Computed values

At the r2SCAN level, intermetallic Hf5AlPb2 (I4/mcm) shows a cell volume V (32 atoms) of 688.6 Å³. At the optPBE-vdW level, RbNaZnS2 (rubidium sodium zinc sulfide) (C2/c) shows a cell volume V (20 atoms) of 520.5 Å³.